tetragonal Ag1 Ge2 La1 Zn1 (space group I-4m2, no. 119) by r2SCAN => field gradient Vzz (La) 4.24 ×10²¹ V/m², field gradient's asymmetry (La) 0.00, quadrupole coupling size (La) 21.1 MHz, highest NQR line (La) 4.52 MHz, field gradient Vzz (Ag) -3.99 ×10²¹ V/m², field gradient's asymmetry (Ag) 0.00
C14H12O3 (space group P-1) by r2SCAN with spin–orbit coupling => valence spin splitting 0.00 meV, valence spin splitting coefficient α 0.00 eV Å, conduction spin splitting 0.00 meV, conduction spin splitting coefficient α 0.00 eV Å
tetragonal strontium hafnium oxide (space group I4/mcm, no. 140), Cs_Sr by r2SCAN, against HSE06's band edges => defect's acceptor level, above the valence-band top 0.81 eV, defect's deepest level, from the nearer band edge 0.81 eV
tetragonal Ba4 Cu1 O12 W2 Y1 (space group P4/mmm, no. 123) by r2SCAN with spin–orbit coupling (remark: The undoped crystal's own electrons and holes change the coefficient by 10 μV/K or more up to 10²⁰ per cm³ at 300 K, up to 10²¹ at 600 K and up to 10²¹ at 900 K, and the second set's often at heavier doping and lower temperature too. Those values, of which some even have their sign reversed, hang on the gap, and on giving electrons and holes the same relaxation time. r2SCAN usually makes a gap too narrow. HSE06 gives these bands a gap of 1.37 eV) => undoped conductivity over relaxation time (300 K) 0.59 ×10¹⁸ per Ω m s, undoped conductivity over relaxation time (600 K) 3.7 ×10¹⁸ per Ω m s, undoped conductivity over relaxation time (900 K) 7.8 ×10¹⁸ per Ω m s
tetragonal Ge2 Hf1 O8 Ti1 (space group I-4, no. 82) by optB88-vdW => theoretical band gap 2.65 eV
rhombohedral Ir1 Ru3 Y2 (space group R-3m, no. 166) by r2SCAN => mean Bader charge (Y) 1.65 e, mean Bader charge (Ru) -0.67 e, mean Bader charge (Ir) -1.29 e
CrTeS (space group P3m1) by r2SCAN+rVV10 => nearest neighbours (Cr–S) 2.32 Å, nearest neighbours (Cr–Te) 2.78 Å
BaGdO2 (space group R-3m) by r2SCAN (remark: without LO-TO splitting) => highest zone-center phonon frequency 387 cm⁻¹
cubic Eu1 Na10 Sn12 (space group I-43m, no. 217) by r2SCAN+U => Neel temperature 1.9 K, mean field temperature 2.5 K, magnon bandwidth 0.19 meV
monoclinic Ge1 Sc4 Se1 Te2 (space group P2/m, no. 10) by r2SCAN => volume 23.1 Å³ per atom
trigonal Co1 Ni1 Sb4 W2 (space group P-3m1, no. 164) by LDA => formation energy 0.16 eV per atom
Ca4CrN4 (space group Pnma) by r2SCAN => mean electron effective mass 6.40 electron masses
Hf4GaC2Bi (space group P-6m2) by r2SCAN => band centre from the Fermi level (filled shells, C 2p) -3.87 eV, electrons per atom (filled shells, Bi 6s) 1.7, band centre from the Fermi level (filled shells, Bi 6s) -11.97 eV, electrons per atom (filled shells, Bi 6p) 3.4, band centre from the Fermi level (filled shells, Bi 6p) -4.02 eV
orthorhombic Ir1 Ru1 V6 (space group Amm2, no. 38) by r2SCAN => interband ε2 (0.5 eV) 70, interband ε2 (0.75 eV) 78, interband ε2 (1 eV) 61, interband ε2 (1.25 eV) 52, interband ε2 (1.5 eV) 43, interband ε2 (2 eV) 34
trigonal As1 Cr1 O6 Sr1 (space group P312, no. 149), temp. 600 K by r2SCAN+U => frequency below which heat is carried (50%) 65 cm-1, frequency below which heat is carried (90%) 208 cm-1
triclinic Cl1 Lu1 Mo1 O4 (space group P-1, no. 2) by r2SCAN shifted to the HSE06 gap => refractive index at long wavelengths 1.98, electronic permittivity 3.94, refractive index at 589 nm 2.03, birefringence at long wavelengths 0.083, birefringence at 589 nm 0.091, Abbe number 28
tetragonal Ag1 As1 F1 La1 (space group P4/nmm, no. 129) by r2SCAN => bulk modulus 92 GPa
tetragonal Au1 Nb2 Ti5 (space group I4/mmm, no. 139) by r2SCAN => net magnetic moment 0.00 μB per atom
rhombohedral calcium titanium oxide(01-12) slab (space group R-3, no. 148) by r2SCAN => surface ionization energy 5.70 eV
ferroelectric orthorhombic zirconium oxide by r2SCAN => density 5.98 g/cm³, energy above competing phases 17 meV/atom, cohesive energy 7.50 eV/atom [experiment: ZrO2 (P21/c): cohesive energy 7.59 eV per atom (atomization enthalpy at 298 K, from measured heats, thermochemical cycle); ZrO2 (α, monoclinic, P21/c): density 5.68 g/cm³ (293 K)]
trigonal In2 Se6 Zn3 (space group P3m1, no. 156) by r2SCAN+rVV10 => theoretical band gap 0.05 eV
rhombohedral Ag1 Cd2 O6 Pu1 (space group R3, no. 146) by r2SCAN => mean electron effective mass 3.20 electron masses
monoclinic Ca2 Hf1 O6 Rh1 (space group P21/c, no. 14) by r2SCAN => net magnetic moment 0.10 μB per atom
tetragonal Ag1 Fe1 Rh1 (space group P4/nmm, no. 129) by PBEsol+DMFT (remark: not the ground state) => largest lasting moment of a d shell in the paramagnet 2.437 μB, largest instantaneous moment of a d shell 2.719 μB
amorphous Sn23.1Zn15.4O61.5 by r2SCAN+rVV10 (remark: a learned potential made the glass) => harmonic heat capacity (500 K) 0.475 J/(g K), harmonic heat capacity (600 K) 0.489 J/(g K)
VPt4S3Se7 (space group P3m1) by M06-SX => theoretical band gap 0.00 eV
hexagonal gallium monosulfide, free carriers (electrons) by PBEsol on HSE06 bands (remark: Along at least one direction, the mobility isn't converged; The power factor isn't converged with the carriers' mesh of wavevectors) => effective density of states at 300 K 4.8 ×10¹⁹ per cm³, modelled Seebeck coefficient at 1e18 per cm3 at 300 K -490 μV/K, modelled highest power factor at 300 K 18 μW/(cm K²), electronic permittivity 5.90, static permittivity 8.1, highest phonon energy 45 meV
InSbS4 (space group Imma) by HSE06 => theoretical band gap 0.88 eV
Sc2IrCu (space group Fm-3m), Zr substituting for Sc, 1 in 16 by PBEsol => substitution energy 0.28 eV
HfO2 (space group Pca21), Sc on Hf's site next to a vacancy of O by HSE06 => net spin moment (charge +2) 1 μB, net spin moment (charge +1) 0 μB, net spin moment (charge 0) 1 μB, net spin moment (charge -1) 0 μB, net spin moment (charge -3) 0 μB
orthorhombic Ag2 B1 (space group Pnnm, no. 58) by HSE06 (remark: doubtful: it relaxed to a cell whose proportions differ from the given one's by over 8%) => volume 15.7 Å³ per atom
amorphous Ga19.1In10.3Sn8.8O61.8 by r2SCAN+rVV10 (remark: a learned potential made the glass) => electronic dielectric constant 4.07, static dielectric constant 14.2